Computed values

- RbTlIn2ICl3 (Pm): PET-OMat-S (machine-learned potential) unit-cell volume 312.6 Å³, number of formula units Z 1
- Ta2W3Nb2 (R-3m): HSE06 unit-cell volume (hexagonal axes) 353.7 Å³, number of formula units Z 3
- CsVAs2S7 (C2): PBEsol unit-cell volume 583.0 Å³, number of formula units Z 2, volume per atom 26.50 Å³
- WReO6 (Cmmm): PET-OMAD-S (machine-learned potential) unit-cell volume (Z = 6) 708.8 Å³
- W5Al (P4/mmm): PBEsol unit-cell volume (Z = 1) 93.03 Å³
- HfTiTa2Ge2 (I4mm): PBEsol unit-cell volume 208.0 Å³, number of formula units Z 2
- ordered In0.5Ga0.5S0.5Te0.5 (P3m1): rVV10 unit-cell volume (4 atoms) 117.4 Å³
- ZrTi2Ta (P4/mmm): r²SCAN unit-cell volume (Z = 1) 77.04 Å³, volume per atom 19.26 Å³
- RbInBr6 (P1): HSE06 unit-cell volume 359.5 Å³, number of formula units Z 1
- CsCl-type MgO: HSE06 unit-cell volume (2 atoms) 17.97 Å³, volume per atom 8.985 Å³
- LiGa2 (Cmmm): r²SCAN unit-cell volume (12 atoms) 190.4 Å³
- O3-NaVO2: r²SCAN unit-cell volume (hexagonal axes, 12 atoms) 123.7 Å³, volume per atom 10.31 Å³
- anti-K2NiF4-type K4OBr2: r²SCAN+rVV10 unit-cell volume 424.9 Å³, number of formula units Z 2
- TlInF6 (P-31c): r²SCAN unit-cell volume 239.5 Å³, number of atoms in the cell 16
- HgInGa4S8 (P-42m): BEEF-vdW unit-cell volume 344.6 Å³, number of atoms in the cell 14
- CuScCl4 (P2/c): r²SCAN+D4 unit-cell volume 276.1 Å³, number of formula units Z 2
- ordered InSe0.5S0.5 (R3m): PBEsol+D3(BJ) unit-cell volume (hexagonal axes, 12 atoms) 309.8 Å³
- Ta6Sn2As (P-62m): HSEsol unit-cell volume (Z = 1) 160.8 Å³
- InB3Sb4 (Cm): LDA unit-cell volume 341.1 Å³, number of atoms in the cell 16
- RbKCdO2 (I4mm): mBEEF unit-cell volume 239.6 Å³, number of atoms in the cell 10, volume per atom 23.96 Å³
- rock-salt GeC: LDA unit-cell volume 80.09 Å³, number of formula units Z 4
- Ba4CuInBi4 (Pnma): r²SCAN+rVV10 unit-cell volume 1537 Å³, number of atoms in the cell 40
- Ag2VO2(PO4) (C2/m): HSE06 unit-cell volume 506.0 Å³, number of formula units Z 4
- hexagonal-diamond Ge: GFN1-xTB (tight binding) unit-cell volume 97.38 Å³, number of atoms in the cell 4, volume per atom 24.34 Å³